First-principles data

Task: estimate the hybrid DFT (HSE06) result for F vacancy in YSeF (P21/m) (site 2e at 0.91 0.25 0.69).
Answer: (+1/0) level relative to the valence band maximum 2.98 eV and (+1/0) level's depth below the conduction band minimum 0.07 eV

Q: What does r2SCAN with HSE06 band edges give for a Mg-on-Hg antisite in HgMgO$_{2}$ (R-3m)?
A: The (+1/0) level relative to the valence band maximum is 0.10 eV and the (+1/0) level's depth below the conduction band minimum is 3.11 eV.

Task: estimate the r2SCAN+rVV10 with HSE06 band edges result for O vacancy in Au2O(SeO3)2 (Pba2) (site 2a at 0 0 0.69).
Answer: (0/-1) level relative to the valence band maximum 2.29 eV and (0/-1) level's depth below the conduction band minimum 0.71 eV

Q: What does hybrid DFT (HSE06) give for Y incorporated on the Ca sublattice complexed with a missing Ca atom in CaF$_{2}$ (calcium fluoride) (Fm-3m) (remark: the host may rearrange around Y_Ca–v_Ca(-3); at or just beyond a band edge in HSE06)?
A: The (-1/-3) level relative to the valence band maximum is 9.54 eV and the (-1/-3) level's depth below the conduction band minimum is -0.09 eV.